First-principles data

Co<sub>2</sub>Dy<sub>5</sub>B<sub>6</sub> in R-3m by r²SCAN -> unit cell volume (hexagonal axes) 580.3 Å³, number of formula units Z 3, volume per atom 14.88 Å³
Nb<sub>2</sub>Ti<sub>2</sub>C<sub>3</sub> in I4/mmm by GGA-PBEsol -> unit cell volume (Z = 2) 167.3 Å³
CaSr<sub>4</sub>Ba in Amm2 by r²SCAN -> unit cell volume 671.5 Å³, number of formula units Z 2
BP in P-6m2 by GFN1-xTB (tight binding) -> cell volume V 22.01 Å³, number of atoms in the cell 2, volume per atom 11.01 Å³
ordered Ga<sub>0.5</sub>Al<sub>0.5</sub>P in P3m1 by revPBE -> unit cell volume (4 atoms) 85.83 Å³, volume per atom 21.46 Å³
TaVO<sub>4</sub> in I-4m2 by GGA-PBEsol -> conventional cell volume (Z = 2) 144.8 Å³
Fe<sub>2</sub>Tl<sub>3</sub>Cl<sub>8</sub> in P-1 by r2SCAN+U+rVV10 -> cell volume V 369.7 Å³, number of atoms in the cell 13, volume per atom 28.44 Å³
TlNi<sub>16</sub>Ge<sub>15</sub> in Pm by r²SCAN -> unit-cell volume 434.2 Å³, number of atoms in the cell 32